Computed values

[r²SCAN] SrPdIn2Ge (I4mm): unit cell volume = 236.0 Å³, number of atoms in the cell = 10
[r²SCAN] Rh2SrB2N (I4/mmm, #139): unit cell volume (Z = 2) = 150.6 Å³, volume per atom = 12.55 Å³
[PET-OMAD-S (machine-learned potential)] Pb3SeTe2 (Pmmn, #59): unit cell volume (12 atoms) = 381.6 Å³, volume per atom = 31.80 Å³
[HSE06] Be3SeS2 (Cc, #9): unit cell volume = 363.8 Å³, number of formula units Z = 4, volume per atom = 15.16 Å³